According to DFT-r2SCAN, LiC3O6(PF6) [R-3] has a density of 2.06 g/cc and an E_coh of 5.03 eV/atom. According to DFT-PBEsol, BaAgP [No. 194] has a density of 6.11 g/cc and a density of states at the Fermi level of 0.02 per eV per atom. According to DFT-PBEsol, GaBAs2 [No. 115] has a density of 5.363 g/cc, an average nearest-neighbour interatomic distance of 2.210 Å, an average nearest-neighbor distance around Ga (CN = 4) of 2.388 Å and an average nearest-neighbor distance around B (CN = 4) of 2.150 Å. According to r2SCAN+U, monoclinic potassium chromium trifluoride has a density of 3.38 g/cc. According to DFT-r2SCAN, LaBe2N2 [No. 140] has a density of 5.17 g/cc, an energy relative to competing phases of 4 meV atom⁻¹, an E_coh of 5.45 eV/atom and a density of states at the Fermi level of 0.22 per eV per atom. According to r2SCAN+rVV10, Sc3SnB [No. 221] has a density of 4.41 g/cc, an energy relative to competing phases of -3 meV atom⁻¹, an E_coh of 5.18 eV/atom and a density of states at the Fermi level of 0.24 per eV per atom. According to r2SCAN+D4, monoclinic lutetium oxyfluoride has a density of 8.79 g/cc and an energy relative to competing phases of -19 meV atom⁻¹. As measured, Cs2UO4 (I4/mmm) has a density of 6.57 g/cm³ (ceramic, 298 K, theoretical density from X-ray lattice parameters, hot-pressed sample, powder XRD). According to DFT-PBE, Cs2UO4 [I4/mmm] has a density of 6.26 g/cc, an energy relative to competing phases of -97 meV atom⁻¹ and an E_coh of 5.51 eV/atom. At the DFT-r2SCAN level, HfTaN2 [R-3m] shows a density of 14.53 g/cc, an energy relative to competing phases of 197 meV atom⁻¹, an E_coh of 7.42 eV/atom and a density of states at the Fermi level of 0.32 per eV per atom. Experimentally, NbO2 (I41/a) has a density of 5.9 g/cm³ (single crystal, 293 K). According to r2SCAN+D4, NbO2 [P21/c] has a density of 5.92 g/cc and an energy relative to competing phases of 10 meV atom⁻¹. At the DFT-r2SCAN level, BeGa2S4 [Pc] shows a density of 3.38 g/cc, an energy relative to competing phases of 9 meV atom⁻¹ and an E_coh of 3.98 eV/atom. According to r2SCAN+rVV10, RaAc2Te3S3 [No. 59] has a density of 7.03 g/cc, an energy relative to competing phases of -16 meV atom⁻¹, an E_coh of 4.80 eV/atom and a density of states at the Fermi level of 0.13 per eV per atom.